HSE06 + SOC gives In0.9375Al0.0625As/AlSb on GaSb(110) an electron barrier from the first layer into the second of 1.362 eV, a hole barrier from the first layer into the second of -0.262 eV, a calculated first layer's gap of 0.334 eV and a calculated second layer's gap of 1.433 eV.